[r2SCAN with HSE06 band edges] calcium difluoride (CaF2) (Fm-3m, no. 225), O_F, in the growth that favours it most: defect formation energy at the valence band maximum (q = +3) = -0.65 eV, defect formation energy at the valence band maximum (q = +1) = -0.22 eV, defect formation energy at the valence band maximum (q = 0) = 1.66 eV, defect formation energy at the valence band maximum (q = -1) = 5.82 eV
[r2SCAN+rVV10 with HSE06 band edges] BiSbTe3 (R3m, no. 160), Bi_i, in the growth that favours it most (remark: further charges may be stable): defect formation energy at the valence band maximum (q = +1) = 1.72 eV, defect formation energy at the valence band maximum (q = 0) = 2.36 eV
[r2SCAN with HSE06 band edges] calcium dioxide (CaO2) (C2/c, no. 15), V_O, in equilibrium with the phases into which the crystal would decompose (remark: further charges may be stable): defect formation energy at the valence band maximum (q = 0) = 0.68 eV
[r2SCAN with HSE06 band edges] clinopyroxene magnesium metagermanate, V_Ge, in the growth that favours it most (remark: further charges may be stable): defect formation energy at the valence band maximum (q = +2) = 3.83 eV, defect formation energy at the valence band maximum (q = +1) = 4.42 eV, defect formation energy at the valence band maximum (q = 0) = 5.54 eV, defect formation energy at the valence band maximum (q = -1) = 8.17 eV, defect formation energy at the valence band maximum (q = -2) = 11.64 eV, defect formation energy at the valence band maximum (q = -3) = 14.48 eV
[r2SCAN with HSE06 band edges] K2UO4 (I4/mmm), interstitial U, in the growth that favours it most (remark: further charges may be stable): defect formation energy at the valence band maximum (q = +1) = 1.47 eV
[r2SCAN with HSE06 band edges] Zn2Si2As3P (C2), As on P's site, in the growth that favours it most: defect formation energy at the valence band maximum (q = 0) = -0.01 eV
[r2SCAN with HSE06 band edges] Sn4Zn3BaO12 (Im-3, no. 204), N_O, in the growth that favours it most: defect formation energy at the valence band maximum (q = +2) = 0.68 eV, defect formation energy at the valence band maximum (q = 0) = 2.84 eV, defect formation energy at the valence band maximum (q = -1) = 4.98 eV
[r2SCAN with HSE06 band edges] barium tungsten oxide (BaWO4) (P2_1/c, no. 14), Cl_O, site 4e at 0.14 0.75 0.71, in the growth that favours it most (remark: further charges may be stable): defect formation energy at the valence band maximum (q = 0) = 1.83 eV
[r2SCAN+rVV10 with HSE06 band edges] Zn(NH3)CO3 (Pna2_1, no. 33), N_O, site 4a at 0.01 0.11 0.72, in equilibrium with the phases into which the crystal would decompose: defect formation energy at the valence band maximum (q = 0) = 1.95 eV, defect formation energy at the valence band maximum (q = -1) = 4.87 eV
[r2SCAN with HSE06 band edges] maricite-type VMgAgO4, v_V, in equilibrium with the phases into which the crystal would decompose (remark: further charges may be stable): defect formation energy at the valence band maximum (q = -4) = 12.40 eV, defect formation energy at the valence band maximum (q = -5) = 15.35 eV
[r2SCAN+rVV10 with HSE06 band edges] SnCdSbP (Cc, no. 9), Sb_P, in the growth that favours it most: defect formation energy at the valence band maximum (q = +1) = 0.40 eV, defect formation energy at the valence band maximum (q = 0) = 0.12 eV
[r2SCAN with HSE06 band edges] δ-tungstic oxide, V_O, site 2i at 0.22 0.03 1.01, in the growth that favours it most (remark: further charges may be stable): defect formation energy at the valence band maximum (q = +2) = -4.11 eV, defect formation energy at the valence band maximum (q = +1) = -1.17 eV, defect formation energy at the valence band maximum (q = 0) = 1.79 eV
[r2SCAN+rVV10 with HSE06 band edges] Zn5Te4S (Imm2, no. 44), F_Te, site 4d at 0 0.3 0.29, in the growth that favours it most: defect formation energy at the valence band maximum (q = +1) = 0.69 eV, defect formation energy at the valence band maximum (q = 0) = 2.27 eV, defect formation energy at the valence band maximum (q = -1) = 2.92 eV
[r2SCAN+rVV10 with HSE06 band edges] B1 calcium monoselenide, N_Se, in the growth that favours it most: defect formation energy at the valence band maximum (q = +3) = 2.17 eV, defect formation energy at the valence band maximum (q = +2) = 1.65 eV, defect formation energy at the valence band maximum (q = 0) = 2.13 eV, defect formation energy at the valence band maximum (q = -1) = 2.98 eV
[r2SCAN+rVV10 with HSE06 band edges] Cd2Ge2As3P (C2, no. 5), In_Cd, in the growth that favours it most: defect formation energy at the valence band maximum (q = +1) = -0.21 eV, defect formation energy at the valence band maximum (q = 0) = 0.60 eV
[r2SCAN with HSE06 band edges] Ta3Bi7O18 (C2/m, no. 12), V_Bi, site 8j at 0.15 0.25 0.34, in the growth that favours it most: defect formation energy at the valence band maximum (q = +1) = 3.01 eV, defect formation energy at the valence band maximum (q = -3) = 5.33 eV
[r2SCAN with HSE06 band edges] MgAg2GeO4 (I-4, no. 82), V_O, in equilibrium with the phases into which the crystal would decompose (remark: further charges may be stable): defect formation energy at the valence band maximum (q = 0) = 2.70 eV
[r2SCAN with HSE06 band edges] vysotskite (PdS) (P42/m), As on S's site, in the growth that favours it most: defect formation energy at the valence band maximum (q = +1) = 0.25 eV, defect formation energy at the valence band maximum (q = 0) = 0.99 eV, defect formation energy at the valence band maximum (q = -1) = 1.84 eV
[r2SCAN with HSE06 band edges] cristobalite-type BPO4 (I-4), Be on B's site, in the growth that favours it most (remark: further charges may be stable): defect formation energy at the valence band maximum (q = 0) = 1.51 eV, defect formation energy at the valence band maximum (q = -1) = 4.01 eV
[r2SCAN+rVV10 with HSE06 band edges] Ba4SeS3 (Cmmm), N on Se's site, in the growth that favours it most: defect formation energy at the valence band maximum (q = +1) = 0.52 eV, defect formation energy at the valence band maximum (q = 0) = 1.42 eV, defect formation energy at the valence band maximum (q = -1) = 3.31 eV
[r2SCAN+rVV10 with HSE06 band edges] Ba2Li2SbAs (P-6m2, no. 187), K_Ba, in the growth that favours it most: defect formation energy at the valence band maximum (q = 0) = 0.65 eV, defect formation energy at the valence band maximum (q = -1) = 0.66 eV
[r2SCAN+rVV10 with HSE06 band edges] Al2SrSe4 (Cccm, no. 66), N_Se, site 8l at 0.24 0.92 0, in the growth that favours it most: defect formation energy at the valence band maximum (q = +2) = 2.86 eV, defect formation energy at the valence band maximum (q = +1) = 2.80 eV, defect formation energy at the valence band maximum (q = 0) = 3.42 eV, defect formation energy at the valence band maximum (q = -1) = 4.27 eV
[r2SCAN with HSE06 band edges] In2C3N6 (R-3c, no. 167), S_N, in equilibrium with the phases into which the crystal would decompose (remark: further charges may be stable): defect formation energy at the valence band maximum (q = +1) = 0.36 eV, defect formation energy at the valence band maximum (q = -1) = 6.12 eV
[r2SCAN with HSE06 band edges] In6PtGe2O9 (Fm-3m, no. 225), V_Pt, in the growth that favours it most: defect formation energy at the valence band maximum (q = -4) = 12.81 eV